crystal	space group	method	remark	result
CoTi	Pm-3m	PBEsol	not the ground state	volume of the unit cell (Z = 1) 25.33 Å³; volume per atom 12.66 Å³
lithium metaplumbate	C2/c	r2SCAN	-	unit-cell volume (Z = 4) 256.1 Å³
InBiSe2	Cm	PBEsol	-	unit cell volume (8 atoms) 226.0 Å³
Cu2SnSiBr12	P-1	r2SCAN	-	cell volume V (16 atoms) 492.1 Å³
CuGaCrO4	C2/c	r2SCAN+U	-	conventional cell volume 285.6 Å³; number of formula units Z 4
ordered GeS0.5Se0.5	Pmm2	revPBE	-	conventional cell volume 92.17 Å³; number of atoms in the cell 4; volume per atom 23.04 Å³
Ag4TeF2	I4/mmm	SevenNet-l3i5+D3(BJ) (machine-learned potential)	-	volume of the unit cell (14 atoms) 336.1 Å³; volume per atom 24.01 Å³
zinc-blende gallium antimonide	-	rev-vdW-DF2	-	unit cell volume 235.8 Å³; number of atoms in the cell 8
ThCr2Si2-type KNi2Se2	I4/mmm	PBE	-	unit cell volume 205.3 Å³; number of atoms in the cell 10; volume per atom 20.53 Å³
epsilon-Au3In	-	PBE	-	conventional cell volume 154.5 Å³; number of atoms in the cell 8
beta-tin	-	PBE	-	conventional cell volume 113.6 Å³; number of atoms in the cell 4
Ge2Si3C3Sn2	R3m	r2SCAN	-	unit-cell volume (hexagonal axes) 503.3 Å³; number of formula units Z 3
Y2NHCl2	Ibam	PBE	-	conventional cell volume 416.6 Å³; number of formula units Z 4; volume per atom 17.36 Å³
La2Pd2Ga	Immm	r2SCAN	-	volume of the unit cell (10 atoms) 229.6 Å³
Ga4Al2As3P3	P1	PBEsol+D3	-	volume of the conventional unit cell 257.0 Å³; number of formula units Z 1
VCrRh10	Cm	HSE06	-	unit cell volume (Z = 2) 316.3 Å³
TiHf2SiO8	Pm	r2SCAN	-	unit cell volume 128.9 Å³; number of atoms in the cell 12
InSb2	P6/mmm	LDA	-	conventional cell volume (3 atoms) 80.00 Å³
Ag3VS4	P-43m	r2SCAN	-	cell volume (Z = 1) 214.8 Å³
In5AsSb4	R-3m	r2SCAN	-	unit cell volume (hexagonal axes) 814.8 Å³; number of formula units Z 3; volume per atom 27.16 Å³
LuAuH	P-6m2	r2SCAN	-	cell volume 49.02 Å³; number of formula units Z 1
LiTbMo2O8	C2	r2SCAN	-	volume of the unit cell (Z = 2) 295.0 Å³
Ni3PdSi8	Pm-3m	r2SCAN	-	unit cell volume (12 atoms) 165.5 Å³
CsBa2Nb4N8	I4/mmm	r2SCAN	-	unit cell volume 544.5 Å³; number of formula units Z 2; volume per atom 18.15 Å³
LaPtO4	P-1	HSE06	-	unit-cell volume (Z = 1) 87.21 Å³
cubic boron arsenide	-	GFN1-xTB (tight binding)	-	unit-cell volume (Z = 4) 104.4 Å³
CrMoN2	P-3m1	PET-OMat-S (machine-learned potential)	-	cell volume V (4 atoms) 37.01 Å³; volume per atom 9.252 Å³
cesium tetrafluoroaurate	P4/mbm	r2SCAN	-	unit-cell volume 258.2 Å³; number of formula units Z 2
InGeSb	Cm	HSE06	-	unit cell volume (Z = 4) 295.8 Å³
CuPt-ordered GaAlAs2	-	PBEsol	-	volume of the conventional unit cell (hexagonal axes) 276.0 Å³; number of formula units Z 3
barium pyrophosphate	C2/m	PBEsol	-	cell volume (Z = 2) 363.1 Å³; volume per atom 16.50 Å³
YFeGeO5	P1	PBE+U	-	volume of the unit cell 309.1 Å³; number of formula units Z 3